Pd₃PtBi₄ (space group Cm) / r²SCAN / atomic volume: 22 A^3/atom
CaIn₂(101̄0) slab (space group P6₃/mmc), terminated by a half layer of Ca over In / r²SCAN / average surface stress (f_xx + f_yy)/2 (positive in tension): 1.8 N/m